Formula & Space group & Functional & Computed E_gap [eV] \\
\hline
Ga2BiSb & I-42d & HSE06+D3 & 0.00 \\
tetragonal Th4N4BrF3 & I4mm & HSE06 & 3.87 \\